Simulation summary

| compound | symmetry | method | Wigner coherence term as a fraction of the total lattice thermal conductivity at 300 K (r2SCAN, Boltzmann transport) [%] | max-to-min anisotropy ratio of the phonon thermal conductivity at 300 K from r²SCAN BTE calculations | minimum principal component of κ_ph(300 K) from the BTE at the r²SCAN level [W/m·K] | mean phonon Γ/ω at 300 K (r2SCAN BTE) [%] | mean phonon thermal conductivity κ_ph at 300 K calculated using r2SCAN with van der Waals corrections [W/m·K] |
|---|---|---|---|---|---|---|---|
| As1 In1 Te1 Zn1 | R3m, rhombohedral | Boltzmann equation in r2SCAN+rVV10 | 0.59 | 1.24 | 10.56 | 1.57 | 12.3 |